DFT results

| compound | symmetry | system | observed | functional | electronic specific heat coefficient [mJ/(mol K²)] |
|---|---|---|---|---|---|
| Co2B (dicobalt boride) | P63/mmc, hexagonal | in the Pt2B lattice | unstrained Co2B (I4/mcm): Sommerfeld coefficient 13.401 mJ/(mol K²) | PBEsol+DMFT | 58.71 |